Simulation summary

CaNi3(CO3)4 [R32, no. 155]
functional: r2SCAN+U
shear modulus: 46.5 GPa
Young's modulus of elasticity: 124 GPa
Poisson's ratio: 0.34
density: 3.80 g/cm^3
bulk modulus: 122 GPa
universal elastic anisotropy (AU): 1.8

Sr4CoO6 [R-3c, no. 167]
functional: r2SCAN+U
shear modulus: 58.7 GPa
Young's modulus of elasticity: 148 GPa
Poisson's ratio: 0.26
density: 5.35 g/cm^3
bulk modulus: 101 GPa
universal elastic anisotropy (AU): 0.13

Zr2Zn2GaAl [P-6m2, no. 187]
functional: r²SCAN
shear modulus: 86.0 GPa
Young's modulus of elasticity: 208 GPa
Poisson's ratio: 0.21
density: 6.58 g/cm^3
bulk modulus: 118 GPa
universal elastic anisotropy (AU): 0.30

Zr2NbMn9 [R-3m, no. 166]
functional: r²SCAN
shear modulus: 68.0 GPa
Young's modulus of elasticity: 160 GPa
Poisson's ratio: 0.18
density: 6.83 g/cm^3
bulk modulus: 83.2 GPa
universal elastic anisotropy (AU): 0.03

Ba3Ga2Sb4 [C2/c]
functional: r2SCAN+rVV10
shear modulus: 16.1 GPa
Young's modulus of elasticity: 41.8 GPa
Poisson's ratio: 0.30
density: 5.37 g/cm^3
bulk modulus: 34.7 GPa
universal elastic anisotropy (AU): 1.6

K2MgSn2S6 [C2/m, no. 12]
functional: r2SCAN+rVV10
shear modulus: 24.6 GPa
Young's modulus of elasticity: 61.6 GPa
Poisson's ratio: 0.25
density: 3.26 g/cm^3
bulk modulus: 40.1 GPa
universal elastic anisotropy (AU): 0.76

ScTi2Al5 [P4/mmm, no. 123]
functional: r²SCAN
shear modulus: 75 GPa
Young's modulus of elasticity: 181 GPa

Cr2Co21B6 [Fm-3m]
functional: r²SCAN
shear modulus: 93 GPa
Young's modulus of elasticity: 243 GPa